Simulation summary

HSE12s gives Mn5Fe (space group Cmmm) a unit-cell volume of 218.0 Å³, a number of atoms in the cell of 12 and a volume per atom of 18.16 Å³.

PET-OMAD-S (machine-learned potential) gives LiVOsSn (space group F-43m) a cell volume V (Z = 4) of 233.0 Å³ and a volume per atom of 14.56 Å³.

r2SCAN+rVV10 predicts that NaYPuBr6 (space group P-31c) has a cell volume V (18 atoms) of 588.2 Å³.

r2SCAN meta-GGA gives monoclinic TcCaSiO5 (space group C2/c) a volume of the conventional unit cell of 379.2 Å³ and a number of formula units Z of 4.

r2SCAN meta-GGA gives trigonal Pt8Co2MnFe (space group P-31m) a volume of the unit cell (12 atoms) of 173.2 Å³.

WC gives cubic SrZrO3 (space group Pm-3m) a unit cell volume of 70.12 Å³ and a number of atoms in the cell of 5.

r2SCAN meta-GGA gives orthorhombic titanium orthosilicate (space group Cmmm) a volume of the unit cell (12 atoms) of 109.1 Å³.

Stillinger-Weber (force field) predicts that monoclinic Hg3Zn2S2Te3 (space group Cm) has a unit cell volume of 552.3 Å³ and a number of formula units Z of 2.

r2SCAN+D3(BJ)-ATM gives monoclinic TaLaN2O (space group P2_1/m) a unit-cell volume of 173.5 Å³ and a number of atoms in the cell of 10.

GGA-PBE predicts that NaAuHg (space group P-6m2) has a volume of the unit cell of 69.33 Å³ and a number of formula units Z of 1.

r2SCAN meta-GGA predicts that orthorhombic AuTe2I (space group Pmma) has a volume of the conventional unit cell (8 atoms) of 255.6 Å³ and a volume per atom of 31.95 Å³.

DFT-LDA gives hexagonal Pt5Ba (space group P6/mmm) a unit-cell volume of 111.0 Å³ and a number of atoms in the cell of 6.

GGA-PBE predicts that monoclinic Cd4Pt3 (space group C2/m) has a cell volume V of 294.8 Å³ and a number of atoms in the cell of 14.

MACE-MPA-0 (machine-learned potential) predicts that monoclinic Pt2Sn2S3Se3Te2 (space group Pm) (remark: doubtful: it relaxed to a cell whose proportions differ from the given one's by over 8%) has a unit-cell volume of 315.6 Å³, a number of formula units Z of 1 and a volume per atom of 26.30 Å³.

GGA-PBEsol gives tetragonal Cs2N3Cl (space group P4/mbm) a volume of the unit cell of 302.9 Å³ and a number of atoms in the cell of 12.

rVV10 predicts that orthorhombic PbHgAg2S2Te2 (space group Fmm2) has a unit-cell volume (Z = 4) of 997.4 Å³.